DFT results

PBEsol+DMFT run on Ti3SiO (Cmcm) finished: Sommerfeld coefficient = 5.990 mJ/(mol K²)
PBEsol+DMFT run on TiTaWMo (Pm, no. 6) finished: Sommerfeld coefficient = 10.792 mJ/(mol K²)
r2SCAN+U run on AlCrSnO6 (P42nm, no. 102) finished: E_hull = 117 meV/atom, total DOS at the Fermi energy = 0.06 per eV per atom, band-structure Sommerfeld coefficient γ_band = 1.26 mJ/(mol K²), mass density = 5.39 g/cm³, formation energy with SOC = -2.176 eV atom⁻¹
DFT-r2SCAN run on Sr2RuZnN (P4/mmm) finished: E_hull = 68 meV/atom, cohesive energy (E_coh) = 3.62 eV atom⁻¹, total DOS at the Fermi energy = 0.45 per eV per atom, band-structure Sommerfeld coefficient γ_band = 5.35 mJ/(mol K²), mass density = 5.37 g/cm³
DFT-r2SCAN run on ZrTaGaC (P-6m2, no. 187) finished: E_hull = 46 meV/atom, cohesive energy (E_coh) = 6.74 eV atom⁻¹, total DOS at the Fermi energy = 0.34 per eV per atom, band-structure Sommerfeld coefficient γ_band = 3.24 mJ/(mol K²), mass density = 9.55 g/cm³, formation energy with SOC = -0.715 eV atom⁻¹
PBEsol+DMFT run on CaFeSi2 (Cmcm, no. 63), at 5 GPa finished: Sommerfeld coefficient = 11.948 mJ/(mol K²)
PBEsol+DMFT run on Co2Al3 (P-3m1, no. 164) finished: Sommerfeld coefficient = 13.620 mJ/(mol K²)
r2SCAN+rVV10 run on beta-FeSe (P4/nmm, no. 129) finished: 50 K vibrational entropy = 8.6 J/(mol K), 100 K vibrational entropy = 23.8 J/(mol K), 200 K vibrational entropy = 50.0 J/(mol K), 298 K vibrational entropy = 68.0 J/(mol K), 600 K vibrational entropy = 101.6 J/(mol K), 1000 K vibrational entropy = 126.8 J/(mol K)